| compound | symmetry | method | remark | result |
|---|---|---|---|---|
| trigonal BiAlV | P3112, no. 151 | GGA-PBE | another spin order may be lower | magnetic moment per formula unit 0.71 μB |
| tetragonal CuZrP2 | P4/nmm, no. 129 | r²SCAN | - | magnetic moment 0.00 μB per formula unit |
| orthorhombic Al3Cu3Ta4Si2 | Amm2, no. 38 | GGA-PBE | - | net magnetic moment 0.00 μB/formula unit |
| rhombohedral Hg2Ni3S2 | R-3m, no. 166 | r²SCAN | - | net moment 0.00 μB/formula unit |
| triclinic Ag5Cr8O16 | P-1, no. 2 | PBE+U | another spin order may be lower | magnetic moment per formula unit 21.00 μB |
| hexagonal Sn3La5Ba | P63/mcm, no. 193 | r²SCAN | - | magnetic moment per formula unit 3.93 μB |
| monoclinic Ni2CoCa4C5 | C2/m, no. 12 | r²SCAN+rVV10 | - | net magnetic moment 0.00 μB/formula unit |
| hexagonal Bi2PtPd2Sb | P63/mmc, no. 194 | r²SCAN+rVV10 | - | net moment 0.00 μB per formula unit |
| tetragonal nickel tantalate | P-421m, no. 113 | HSE | another spin order may be lower | net magnetic moment per formula unit 2.00 μB |
| NaZnP | P213 | HSEsol | - | total spin moment 0.00 μB per formula unit |
| tetragonal Zn2LiBO4 | I-42m, no. 121 | r²SCAN | - | net magnetic moment per formula unit 0.00 μB |
| hexagonal GaIr4Pr | P-6m2, no. 187 | r²SCAN | 4f moments left out | magnetic moment 0.00 μB per formula unit |
| Ba3FeSn2O9 | P-3m1 | r²SCAN+U | - | total spin moment 4.00 μB/formula unit |
| monoclinic Al22Mg7O40 | Cm, no. 8 | r²SCAN | - | net magnetic moment 0.00 μB/formula unit |
| orthorhombic MgYCsS3 | Cmcm, no. 63 | r²SCAN+rVV10 | - | total magnetic moment 0.00 μB/formula unit |
| orthorhombic MgLi2Ge3 | Cmcm, no. 63 | r²SCAN+rVV10 | - | magnetic moment 0.00 μB/formula unit |
| tetragonal FeCaGe | P4/nmm, no. 129 | r²SCAN | - | net moment 0.00 μB/formula unit |
| KMnBi | P4/nmm | r²SCAN+rVV10 | - | total magnetic moment per formula unit 0.00 μB |
| tetragonal GaZr2 | I4/mcm, no. 140 | B3LYP | - | magnetic moment per formula unit 0.00 μB |
| orthorhombic gadolinium orthogallate | Pnma, no. 62 | HSE | - | magnetic moment per formula unit 0.00 μB |
| monoclinic Si15C17 | Pm, no. 6 | r²SCAN | - | magnetic moment per formula unit 0.00 μB |
| monoclinic TaTi5C6 | C2/m, no. 12 | r²SCAN | - | net magnetic moment 0.00 μB/formula unit |
| tetragonal WNb2B2 | P4/mbm, no. 127 | r²SCAN | - | total spin moment per formula unit 0.00 μB |
| monoclinic V2YO6 | C2/m, no. 12 | r²SCAN | another spin order may be lower | total spin moment 1.00 μB/formula unit |
| orthorhombic ZrHf2N | Immm, no. 71 | r²SCAN | - | magnetic moment per formula unit 0.00 μB |
| rhombohedral NiFe2Ti3P6O24 | R3, no. 146 | r²SCAN+U | the magnetic order is undecided | net moment per formula unit 6.00 μB |
| tetragonal CoMo3V4 | P4/mmm, no. 123 | optB86b-vdW+SOC | another spin order may be lower | total spin moment per formula unit 1.10 μB |
| tetragonal TaTlF6 | P42/mcm, no. 132 | r²SCAN | - | total spin moment 0.00 μB per formula unit |
| triclinic RuPt15AsS15 | P1, no. 1 | r²SCAN | the magnetic order is undecided | magnetic moment 1.00 μB/formula unit |
| cubic In4Co | Im-3m, no. 229 | r²SCAN | - | net magnetic moment per formula unit 1.27 μB |
| rhombohedral CuCo3AlTa | R3m, no. 160 | GGA-PBEsol | another spin order may be lower | net moment 1.47 μB per formula unit |
| orthorhombic SnHgBaS4 | Ama2, no. 40 | r²SCAN+rVV10 | - | net magnetic moment 0.00 μB/formula unit |